{"formula": "In4PtPd15", "sg": "P4/mmm", "xc": "r²SCAN", "permittivity at 633 nm (ε1)": -5.8, "permittivity at 633 nm (ε2)": 21}
{"formula": "Ge2WSe7", "sg": "Pc", "xc": "r²SCAN+rVV10", "net moment [μB per atom]": 0.00}
{"formula": "InCuHo", "sg": "P-62m", "xc": "r²SCAN", "highest mode slope [cm-1/GPa]": 4.5, "highest mode Gruneisen parameter": 2.19, "least Gruneisen parameter of modes from 50 cm-1": 1.3, "bulk modulus [GPa]": 86}
{"formula": "Ti2VCo3", "sg": "P-3m1", "xc": "r²SCAN", "unscreened plasma energy of free electrons [eV]": 3.44, "least unscreened plasma energy over polarisations [eV]": 3.32, "lowest plasmon [eV]": 15.85, "sunlight absorbed by an opaque piece [%]": 47, "daylight through a 10 nm film [%]": 19, "width of hyperbolic range [eV]": 0.00}
{"formula": "YSc3Ni4", "sg": "R-3m", "xc": "HSE06", "calculated band gap [eV]": 0.00}
{"formula": "RuTa5", "sg": "Cmmm", "xc": "HISS", "volume [Å³ per atom]": 17.1}
{"formula": "La6C2N", "sg": "C2/m", "xc": "r²SCAN+rVV10", "volume [Å³ per atom]": 27.0}
{"formula": "HfRu2P2", "sg": "I4/mmm", "xc": "r²SCAN", "remark": "without LO-TO splitting", "top optical phonon [cm⁻¹]": 549}
{"formula": "(111) Ir2LaB2 surface", "sg": "Fddd", "case": "top layer La, then B", "xc": "r²SCAN", "work function [eV]": 2.59}
{"formula": "theta-Al2O3", "sg": "C2/m", "case": "F on O's site", "xc": "HSE06", "net spin moment (charge +1) [μB]": 0, "net spin moment (charge -1) [μB]": 0}
{"formula": "In12MgSr3", "sg": "P4/mmm", "xc": "r²SCAN", "shear modulus [GPa]": 17.4, "Young's modulus [GPa]": 43.9, "Poisson ratio": 0.26, "density [g/cm³]": 6.27, "hydrostatic bulk modulus [GPa]": 28.1, "universal anisotropy index": 1.7}
{"formula": "Ca5V3O12Cl", "sg": "P63/m", "xc": "r²SCAN shifted to the HSE06 gap", "onset of direct absorption at 1 per μm [eV]": 5.42, "calculated onset above band gap [eV]": 0.04, "onset of direct absorption at 10 per μm [eV]": 5.52, "direct absorption at 589 nm [per μm]": 0.00, "efficiency of an ideal solar cell 0.5 μm thick by direct absorption [%]": 0.0}